At the r²SCAN+rVV10 level, HT-Li₃InBr₆ shows a unit cell volume (Z = 2) of 491.4 Å³.